First-principles data

Task: estimate the DFT (PBEsol) result for Ga2S3 [Cm].
Answer: electron effective mass m* 0.30 mₑ

Task: estimate the MGGAC result for Li₂BaSnO₄ [I4̄2m, tetragonal].
Answer: electron effective mass m* 0.49 mₑ

Task: estimate the rev-vdW-DF2 result for GePbMg₂O₄ [Pmm2, orthorhombic] (remark: doubtful: the gap is so narrow that the bands may be inverted).
Answer: electron effective mass m* 0.36 mₑ

Task: estimate the r2SCAN meta-GGA result for LaCeO₂Se [P3m1, trigonal].
Answer: electron effective mass m* 2.50 mₑ

Q: What does r2SCAN meta-GGA give for Mg2Zn4SeS4Te [P3]?
A: The electron effective mass m* is 0.19 mₑ.

Q: What does DFT (PBEsol) give for Tl2SnSe3 [P-1]?
A: The electron effective mass m* is 0.25 mₑ.

Task: estimate the DFT (PBEsol) result for Sr3La2O6 [I4/mmm].
Answer: electron effective mass m* 0.40 mₑ

Q: What does DFT-LDA give for C₄H₈N₂O₂Se [P1̄, triclinic] (at 4.5 GPa)?
A: The electron effective mass m* is 3.08 mₑ.

Q: What does AK13 give for Mg₄CdHgSn₂Se₈ [Pm, monoclinic]?
A: The electron effective mass m* is 0.48 mₑ.

Task: estimate the PBEsol+D3(BJ) result for Ge₂N₂O [Imm2, orthorhombic] (+2% biaxial strain in the (100) plane).
Answer: electron effective mass m* 0.33 mₑ

Q: What does HISS give for MgCd₂Zn₂O₅ [Cm, monoclinic]?
A: The electron effective mass m* is 0.30 mₑ.

Task: estimate the r2SCAN+rVV10 result for NdPaSe₄ [C2/m, monoclinic].
Answer: electron effective mass m* 4.60 mₑ

Q: What does r2SCAN+rVV10 give for C₁₄H₁₁N₃S₂ [P1̄, triclinic]?
A: The electron effective mass m* is 4.60 mₑ.

Task: estimate the r2SCAN+rVV10 result for Ag₂MgSnTe₄ [I4̄2m, tetragonal].
Answer: electron effective mass m* 0.12 mₑ

Q: What does r2SCAN+U give for ferric arsenate [Imma, orthorhombic]?
A: The electron effective mass m* is 18.00 mₑ.

Q: What does r2SCAN meta-GGA give for KNaSeO4 [I-4]?
A: The electron effective mass m* is 0.63 mₑ.

Q: What does AM05 give for Ba₂Sr₂SeTe₃ [Cmmm, orthorhombic] (remark: doubtful)?
A: The electron effective mass m* is 0.32 mₑ.

Task: estimate the HSE06 hybrid DFT result for chalcopyrite lithium indium selenide.
Answer: electron effective mass m* 0.24 mₑ

Task: estimate the r2SCAN meta-GGA result for Ca₄AsS₂Cl [I4/mmm, tetragonal].
Answer: electron effective mass m* 0.43 mₑ

Q: What does r2SCAN meta-GGA give for Na₃Mg₂P₅O₁₆ [P2/c, monoclinic]?
A: The electron effective mass m* is 0.56 mₑ.

Q: What does r2SCAN meta-GGA give for LiSrNb₂O₆F [I4̄m2, tetragonal]?
A: The electron effective mass m* is 0.57 mₑ.

Q: What does r2SCAN+rVV10 give for Cs3Bi3SnS8 [R-3m]?
A: The electron effective mass m* is 0.52 mₑ.

Q: What does r2SCAN+D3(BJ) give for NbV₃O₁₀ [Pm, monoclinic] (remark: doubtful)?
A: The electron effective mass m* is 1.79 mₑ.

Task: estimate the r2SCAN meta-GGA result for KAg₂AlF₆ [Fm3̄m, cubic].
Answer: electron effective mass m* 0.53 mₑ